Within r²SCAN, PtLa₂Ca (space group R3m) is found to have a net spin moment (with spin-orbit coupling) of 0.08 μB per formula unit.
R3c BiAlO3(11-20) on Pm-3m Na3OCl(110) was studied in r2SCAN+rVV10, where its shortest distance across equals 2.06 Å.
Within r2SCAN+rVV10, SnSbBS₄ (space group P2₁) is found to have an elastic constant (C46) of 1.1 GPa.
Al on Cu's site in AgCuAl2Te4 (space group I-4) (in the growth that favours it most) was studied in r2SCAN+rVV10 with HSE06 band edges, where its formation energy with Fermi level at valence band top (charge +2) equals -0.31 eV, its formation energy with Fermi level at valence band top (charge 0) equals 2.01 eV, its formation energy with Fermi level at valence band top (charge -1) equals 4.29 eV, its formation energy with Fermi level at valence band top (charge -2) equals 6.16 eV, its formation energy with Fermi level at valence band top (charge -3) equals 8.60 eV and its formation energy with Fermi level at valence band top (charge -4) equals 11.09 eV.